Computed values

| Compound | Space group | Case | Functional | Result |
|---|---|---|---|---|
| AgZnInTe3 | I-42d | temperature: 300 | self-consistent phonons (a learned potential corrected by r²SCAN+rVV10, on DFT's structure as the potential relaxed it when warm) | vibrational free energy at 300 K by SCPH in a potential corrected to r2SCAN -60.8 meV per atom; vibrational entropy at 300 K by SCPH in a potential corrected to r2SCAN 271.2 J/(mol K); temperature from which it is stable by SCPH in a potential corrected to r2SCAN 0.0 K; anharmonicity σ, without zero-point motion, at 300 K by SCPH in a potential corrected to r2SCAN 0.28 |
| UVB4 | Pbam | - | r2SCAN meta-GGA | energy above hull 36 meV/atom; cohesive energy 6.52 eV/atom; states at Fermi level 0.45 per eV per atom; unenhanced Sommerfeld coefficient 6.42 mJ/(mol K²); density 9.15 g/cm³; formation energy with spin-orbit coupling -0.719 eV/atom |